Calculated properties

YPt2Si2 in I4/mmm by PET-OMat-S (machine-learned potential) → unit-cell volume 172.8 Å³, number of formula units Z 2